Calculated properties

Q: What does r2SCAN+U give for cubic CdFe16Ge7O32 [P-43m]?
A: The max. atomic moment is 3.59 μB, the μ0M is 0.00 T, the magnitude of the spin polarisation P at the Fermi energy is 0.00 % and the ferromagnetic stabilization energy relative to the lowest competing magnetic order is -10 meV per magnetic atom.

Task: estimate the r2SCAN+U result for tetragonal Mn2PaO6 [I4/mmm].
Answer: size of the spin moment per manganese atom with spin-orbit interaction included 2.98 μB